First-principles data

Ca3ZnAl (space group Cmcm) | r²SCAN | avg. Bader vol. (Ca) 18.1 Å3 | avg. Bader vol. (Zn) 42.0 Å3 | avg. Bader vol. (Al) 46.9 Å3
RbCuTe (space group P-6m2, no. 187) | r2SCAN+rVV10 | avg. Bader vol. (Rb) 28.5 Å3 | avg. Bader vol. (Cu) 21.1 Å3 | avg. Bader vol. (Te) 41.1 Å3
α-Al2O3 (space group R-3c) | r²SCAN | avg. Bader vol. (Al) 3.2 Å3 | avg. Bader vol. (O) 12.0 Å3
CaLaAl2 (space group Amm2) | r²SCAN | avg. Bader vol. (Ca) 16.6 Å3 | avg. Bader vol. (La) 28.9 Å3 | avg. Bader vol. (Al) 36.0 Å3
K<sub>2</sub>ZrW<sub>3</sub>O<sub>12</sub> (space group R-3m, no. 166) | r²SCAN | avg. Bader vol. (K) 23.6 Å3 | avg. Bader vol. (Zr) 10.1 Å3 | avg. Bader vol. (W) 8.6 Å3 | avg. Bader vol. (O) 15.7 Å3
Cu<sub>8</sub>Sn (space group I4/mmm, no. 139) | r²SCAN | avg. Bader vol. (Cu) 12.1 Å3 | avg. Bader vol. (Sn) 16.9 Å3
LaCo<sub>4</sub> (space group I4/mmm, no. 139) | r²SCAN | avg. Bader vol. (La) 20.2 Å3 | avg. Bader vol. (Co) 14.9 Å3
RaThSb<sub>2</sub> (space group R-3m, no. 166) | r2SCAN+rVV10 | avg. Bader vol. (Ra) 34.3 Å3 | avg. Bader vol. (Th) 26.1 Å3 | avg. Bader vol. (Sb) 47.8 Å3
Sr<sub>3</sub>Pd<sub>8</sub>Cu (space group R3m, no. 160) | r²SCAN | avg. Bader vol. (Sr) 17.4 Å3 | avg. Bader vol. (Pd) 20.3 Å3 | avg. Bader vol. (Cu) 17.2 Å3
Cm<sub>5</sub>Tc<sub>2</sub>O<sub>12</sub> (space group C2/m, no. 12) | r²SCAN | mean atomic basin volume of curium from Bader analysis 17.3 Å3 | avg. Bader vol. (Tc) 10.0 Å3 | avg. Bader vol. (O) 13.4 Å3
Ca2Ni4GeSb3 (space group P-4m2) | r²SCAN | avg. Bader vol. (Ca) 13.8 Å3 | avg. Bader vol. (Ni) 15.8 Å3 | avg. Bader vol. (Ge) 19.8 Å3 | avg. Bader vol. (Sb) 25.5 Å3
Mg6Ag2Zn (space group P-3m1) | r²SCAN | avg. Bader vol. (Mg) 8.4 Å3 | avg. Bader vol. (Ag) 45.7 Å3 | avg. Bader vol. (Zn) 30.4 Å3